Simulation summary

compound	symmetry	functional	result
KNF5	C2/m	r2SCAN+rVV10	hole effective mass along a 8.3 mₑ; hole effective mass along the b axis 35 mₑ
RbInH4	I41/a	r2SCAN	hole effective mass in the ab plane 1.3 mₑ; m_h* along c 1.4 mₑ
Zn2Se3O8	C2/c	r2SCAN	hole effective mass m_h* at 6° to the [10−1] axis 5.1 mₑ; hole effective mass along the b axis 8.9 mₑ; m_h* along [101] 15 mₑ
Cd1 Gd1 Rb1 Te3	Cmcm, #63	r2SCAN+rVV10	hole effective mass along a 0.23 mₑ; m_h* along c 1.5 mₑ; hole effective mass along the b axis 1.9 mₑ
Ra2CuO3	Immm	r2SCAN	hole effective mass along the b axis 0.22 mₑ; m_h* along c 3.7 mₑ; hole effective mass along a 14 mₑ
Ca1 Mn1 S3 Sr1	Cmcm, #63	r2SCAN	m_h* along c 1.6 mₑ; hole effective mass along the b axis 5.7 mₑ; hole effective mass along a 31 mₑ
delta′-SrSiO3	P21/c, #14	r2SCAN	hole effective mass along the b axis 3.7 mₑ; m_h at 7° to [001] 24 mₑ
Gd2 Hf2 O5 S2	I4/mmm, #139	r2SCAN	hole effective mass in the ab plane 0.54 mₑ
C15H17ClN2	P-1, #2	r2SCAN+rVV10	hole effective mass at 2° from the a axis 3.5 mₑ; m_h at 5° to [001] 36 mₑ
As1 N3 Th3	R-3, #148	r2SCAN	hole effective mass in the ab plane 2.8 mₑ; m_h* along c 1.0 mₑ
Br12 Cd5 Mn1	C2/m, #12	r2SCAN+U+rVV10	hole effective mass along the b axis 5.2 mₑ; m_h at 5° to [001] 27 mₑ
F1 Ga1 O4 S1	P-1, #2	r2SCAN	hole effective mass at 10° from the a axis 2.4 mₑ; hole effective mass m_h* at 10° to the [1−1−1] axis 5.7 mₑ; hole effective mass at 18° from the normal to the ac plane 35 mₑ